{"formula": "Y2NiZn", "sg": "P4/mmm", "xc": "PBEsol+DMFT", "Sommerfeld coefficient γ [mJ/(mol K²)]": 5.708}
{"formula": "Fe2AlSi", "sg": "P4/mmm", "case": "(110) surface, 3.9 Å film", "xc": "PBEsol+DMFT", "Sommerfeld coefficient γ [mJ/(mol K²)]": 62.08}
{"formula": "Nb₂CN", "sg": "Cmc2₁, orthorhombic", "xc": "PBEsol+DMFT", "Sommerfeld coefficient γ [mJ/(mol K²)]": 5.096}
{"formula": "NbVP8", "sg": "C2", "xc": "PBEsol+DMFT", "Sommerfeld coefficient γ [mJ/(mol K²)]": 15.16}
{"formula": "B2 VRu", "case": "at 4 GPa", "xc": "PBEsol+DMFT", "Sommerfeld coefficient γ [mJ/(mol K²)]": 9.668}
{"formula": "Hf₄NbMoN₆", "sg": "Amm2, orthorhombic", "xc": "PBEsol+DMFT", "Sommerfeld coefficient γ [mJ/(mol K²)]": 8.65}
{"formula": "CoPt₂Cu₂Al", "sg": "Fmm2, orthorhombic", "case": "at 6 GPa", "xc": "PBEsol+DMFT", "Sommerfeld coefficient γ [mJ/(mol K²)]": 26.922}
{"formula": "VRhCo₄", "sg": "F4̄3m, cubic", "xc": "PBEsol+DMFT", "Sommerfeld coefficient γ [mJ/(mol K²)]": 78.66}
{"formula": "CaMn₂N₃", "sg": "Cmcm, orthorhombic", "xc": "PBEsol+DMFT", "Sommerfeld coefficient γ [mJ/(mol K²)]": 16.482}
{"formula": "CoNi₂In", "sg": "I4̄m2, tetragonal", "xc": "PBEsol+DMFT", "Sommerfeld coefficient γ [mJ/(mol K²)]": 76.36}
{"formula": "W₅Co", "sg": "Cmmm, orthorhombic", "case": "-2.25% uniaxial deformation along [100], cell otherwise fixed", "xc": "PBEsol+DMFT", "Sommerfeld coefficient γ [mJ/(mol K²)]": 35.640}
{"formula": "BiNiO₃ (bismuth nickelate)", "sg": "R3c, rhombohedral", "case": "+2% [0001] uniaxial strain", "xc": "PBEsol+DMFT", "Sommerfeld coefficient γ [mJ/(mol K²)]": 11.525}